Simulation summary

At the r2SCAN+rVV10 level, tetragonal BaSr$_2$AsN (space group P4/mmm) shows an onset of interband transitions of 1.17 eV, an opaque-surface solar absorptance α$_{sol}$ of 71 %, a T$_{lum}$ (film thickness 10 nm) of 53 %, a spectral width of the hyperbolic regime of 0.00 eV and an interband ε$_2$ averaged over 800–2500 nm of 1.0. At the DFT (r2SCAN) level, AuRhSe4 (space group P2/m) shows an onset of interband transitions of 0.74 eV, an opaque-surface solar absorptance α$_{sol}$ of 53 %, a T$_{lum}$ (film thickness 10 nm) of 23 %, a spectral width of the hyperbolic regime of 0.00 eV and an interband ε$_2$ averaged over 800–2500 nm of 7.2. According to DFT (r2SCAN), orthorhombic AgScTe$_2$O$_8$ (space group Cmmm) has an onset of interband transitions of 0.79 eV, an opaque-surface solar absorptance α$_{sol}$ of 82 %, a T$_{lum}$ (film thickness 10 nm) of 80 %, a spectral width of the hyperbolic regime of 0.00 eV and an interband ε$_2$ averaged over 800–2500 nm of 2.1.